Computed values

tetragonal YZrSn (No. 139)
functional: DFT (PBEsol)
surface energy of the lowest termination of the easiest face: 0.85 J/m²
work function of the lowest termination of the easiest face: 3.01 eV